DFT results

Calculations on SnSe2O6 (space group P21/c, no. 14) with DFT-HSE06 yield a shortest O–X distance (X in the first shell) of 1.686 Å and a longest O–neighbour distance in the first coordination sphere of 1.703 Å.

With TM, we obtain for an ultrathin sheet of InSbS2Se (space group P21/m, no. 11) (number of layers: 2) a surface ionization potential of 5.75 eV.

Calculations on yavapaiite-type BaMo(PO4)2 with r2SCAN+U yield an average spin moment per Mo atom including induced moments of 2 μB.

Calculations on a film of HfPt3 on GaAs (110) with r2SCAN with HSE06 band edges (remark: this method failed its lab check) yield an n-type barrier height of 0.52 eV and a p-type barrier height of 0.71 eV.

Calculations on Ru2GeGa (space group P4/mmm, no. 123) with r2SCAN+rVV10 yield a volume per atom of 13.4 A^3/atom.

Calculations on Ca5Co2Sc2O12 (space group C2) with r2SCAN+U yield a G of 66.1 GPa, a Young's modulus E of 167 GPa, a Poisson's ratio (μ) of 0.26, a ρ of 3.90 g/cm^3, a bulk modulus of elasticity of 112 GPa and a universal elastic anisotropy (AU) of 0.67.

Calculations on Ruddlesden–Popper Rb2La2Ti3O10 with r2SCAN+U+rVV10 yield a volume per atom of 13.5 A^3/atom.

Calculations on a film of Fe3Pt on ZnO (0001) with r2SCAN with HSE06 band edges (remark: this method failed its lab check) yield an n-type barrier height of 0.14 eV and a p-type barrier height of 2.36 eV.